DFT results

Si₀.₈Ge₀.₁₂P₀.₀₈O₂.₀₄ glass | r2SCAN+rVV10 (remark: a learned potential made the glass; the cells have voids) | S_vib(300 K): 1.77 k_B per atom | zero-point vibrational energy: 102 meV per atom
Al₀.₈₇Mg₀.₁₃O₁.₄₄ glass | r2SCAN+rVV10 (remark: a learned potential made the glass) | S_vib(300 K): 1.60 k_B per atom | zero-point vibrational energy: 89.5 meV per atom
aluminum silicon boron magnesium oxynitride glass (Si/(Al+Si+B+Mg) = 0.26, B/(Al+Si+B+Mg) = 0.18, Mg/(Al+Si+B+Mg) = 0.12, N/(N+O) = 0.08) | r2SCAN+rVV10 (remark: a learned potential made the glass) | S_vib(300 K): 1.62 k_B per atom | zero-point vibrational energy: 101 meV per atom
Ni₀.₆₆Hf₀.₂₈Si₀.₀₆ glass | r2SCAN (remark: a learned potential made the glass) | S_vib(300 K): 4.07 k_B per atom | zero-point vibrational energy: 32.1 meV per atom
amorphous Ge6S50Te44 | r2SCAN+rVV10 (remark: a learned potential made the glass) | S_vib(300 K): 4.88 k_B per atom | zero-point vibrational energy: 30.0 meV per atom
Zr₀.₆₃Ta₀.₃₇ glass | r2SCAN (remark: a learned potential made the glass; some cells are partly ordered) | S_vib(300 K): 4.94 k_B per atom | zero-point vibrational energy: 22.9 meV per atom
Si₀.₁₁Te₀.₅₇S₀.₃₂ glass | r2SCAN+rVV10 (remark: a learned potential made the glass; the alloy has partly unmixed) | S_vib(300 K): 4.99 k_B per atom | zero-point vibrational energy: 31.3 meV per atom
amorphous Ge36Sb31Te33 | r2SCAN+rVV10 (remark: a learned potential made the glass) | S_vib(300 K): 5.45 k_B per atom | zero-point vibrational energy: 21.3 meV per atom
Ta₀.₈Ge₀.₂O₂.₄ glass | r2SCAN+rVV10 (remark: a learned potential made the glass) | S_vib(300 K): 2.42 k_B per atom | zero-point vibrational energy: 73.2 meV per atom
Al₀.₅₂Si₀.₃₅Hf₀.₁₃O₁.₇₄ glass | r2SCAN+rVV10 (remark: a learned potential made the glass) | S_vib(300 K): 1.77 k_B per atom | zero-point vibrational energy: 92.7 meV per atom
In₀.₆₅Ge₀.₂₂Hf₀.₁₃O₁.₆₇₅ glass | r2SCAN+rVV10 (remark: a learned potential made the glass) | S_vib(300 K): 2.59 k_B per atom | zero-point vibrational energy: 65.4 meV per atom
Hf₀.₆₇Ti₀.₂₃Nb₀.₁O₂.₀₅ glass | r2SCAN+rVV10 (remark: a learned potential made the glass) | S_vib(300 K): 2.35 k_B per atom | zero-point vibrational energy: 70.0 meV per atom
amorphous Ge43Se40Te17 | r2SCAN+rVV10 (remark: a learned potential made the glass) | S_vib(300 K): 5.00 k_B per atom | zero-point vibrational energy: 25.3 meV per atom
Ta₀.₈₉Al₀.₀₆Zr₀.₀₅O₂.₄₂ glass | r2SCAN+rVV10 (remark: a learned potential made the glass) | S_vib(300 K): 2.38 k_B per atom | zero-point vibrational energy: 72.9 meV per atom
Ge₀.₁₁Si₀.₁₁As₀.₃Te₀.₄₈ glass | r2SCAN+rVV10 (remark: a learned potential made the glass) | S_vib(300 K): 5.10 k_B per atom | zero-point vibrational energy: 26.4 meV per atom
amorphous Ta50N28B22 | r2SCAN (remark: a learned potential made the glass) | S_vib(300 K): 2.74 k_B per atom | zero-point vibrational energy: 63.9 meV per atom